Calculated properties

Be₂CoIr [Fm-3m] by r2SCAN meta-GGA => theoretical density 11.33 g/cm³, signed distance to the hull of all other phases (positive above) 45 meV atom⁻¹, cohesive energy 5.28 eV atom⁻¹
Heusler AlMn₂V [Fm-3m] by DFT (PBE) => theoretical density 6.36 g/cm³, signed distance to the hull of all other phases (positive above) -36 meV atom⁻¹, cohesive energy 4.45 eV atom⁻¹, DOS at the Fermi level 0.75 per eV per atom
IO₆Rb₅ [C2/m] by r2SCAN meta-GGA => theoretical density 4.57 g/cm³, signed distance to the hull of all other phases (positive above) -80 meV atom⁻¹, cohesive energy 3.13 eV atom⁻¹
ZrV2C3 [I4/mmm] by DFT (PBEsol) => theoretical density 6.233 g/cm³, average nearest-neighbor distance ⟨d_NN⟩ 2.049 angstrom, cell parameter a 3.081 angstrom, c-axis length 12.86 angstrom, avg. NN distance at the V site (6 neighbors) 2.150 angstrom
MgPt [P2₁3] by DFT (PBEsol) => theoretical density 11.47 g/cm³, average nearest-neighbor distance ⟨d_NN⟩ 2.635 angstrom, cell parameter a 5.028 angstrom, avg. NN distance at the Mg site (7 neighbors) 2.693 angstrom [measured: a = 4.86 Å (B20)]
B₂Ce₂Ir₅ [R-3m] by DFT (PBE) => theoretical density 15.13 g/cm³, signed distance to the hull of all other phases (positive above) -42 meV atom⁻¹, cohesive energy 7.18 eV atom⁻¹, DOS at the Fermi level 0.83 per eV per atom
NaO₆VW [P3] by r2SCAN meta-GGA => theoretical density 5.24 g/cm³, cohesive energy 5.80 eV atom⁻¹
Ba₂O₉SrTi₃ [Cmm2] by r2SCAN meta-GGA => theoretical density 5.70 g/cm³, signed distance to the hull of all other phases (positive above) 6 meV atom⁻¹, cohesive energy 6.45 eV atom⁻¹